Computed values

In$_5$Sn intermetallic (R32) by PW91 -> volume of the unit cell (hexagonal axes) 499.1 Å³, number of formula units Z 3, volume per atom 27.73 Å³
cesium copper niobium selenide (Cs$_2$CuNbSe$_4$) (Fddd) by GGA-PBE -> volume of the unit cell 2271 Å³, number of formula units Z 8, volume per atom 35.49 Å³
GeO$_4$Ti (P$\bar{4}$2$_1$m) by r²SCAN -> volume of the unit cell (Z = 2) 118.9 Å³
Co$_2$PtNiAl$_2$ intermetallic (P4mm) by GGA-PBEsol -> volume of the unit cell (6 atoms) 71.09 Å³
ZrTi2Pd4As4 (Pm) by r²SCAN -> volume of the unit cell 190.4 Å³, number of atoms in the cell 11
Na$_2$(OH)$_2$·3H$_2$O (Cm) by r²SCAN+rVV10 -> volume of the unit cell (30 atoms) 249.3 Å³
Ba$_2$Ge$_3$Rh$_2$Si$_3$ (C2) by BEEF-vdW -> volume of the unit cell (20 atoms) 416.4 Å³, volume per atom 20.82 Å³
Na3Ag3As2 (R-3m) by MS1 -> volume of the unit cell (hexagonal axes) 556.0 Å³, number of atoms in the cell 24
AuSn intermetallic (Fddd) by MS1 -> volume of the unit cell 697.4 Å³, number of formula units Z 16, volume per atom 21.80 Å³
AgGa4AlSe8 (P-42m) by HISS+SOC -> volume of the unit cell (Z = 1) 348.8 Å³, volume per atom 24.92 Å³
Li2SO4·H2O (P21) by HSE06+D3 -> volume of the unit cell (Z = 2) 198.0 Å³, volume per atom 9.900 Å³
CuAl (P4/mmm) by GGA-PBE -> volume of the unit cell (2 atoms) 27.01 Å³
cesium gadolinium sulfide (CsGdS$_2$) (R$\bar{3}$m) by PET-OMat-S (machine-learned potential) -> volume of the unit cell (hexagonal axes) 361.9 Å³, number of atoms in the cell 12
CuAu2Ag6Sn3 (C2/m) by SOGGA -> volume of the unit cell (24 atoms) 419.8 Å³, volume per atom 17.49 Å³
Bi$_6$O$_8$S (R$\bar{3}$) by GGA-PBEsol -> volume of the unit cell (hexagonal axes, Z = 3) 782.9 Å³
CaGeO$_3$ (P$\bar{1}$) by r²SCAN -> volume of the unit cell 406.2 Å³, number of formula units Z 6